Simulation summary

- H5NCl2 [Imm2, No. 44], at 8 GPa: r2SCAN+D3(BJ) volume 10.5 Å³/atom
- RbGaZrBr6 [P-31c]: r2SCAN+rVV10 volume 36.5 Å³/atom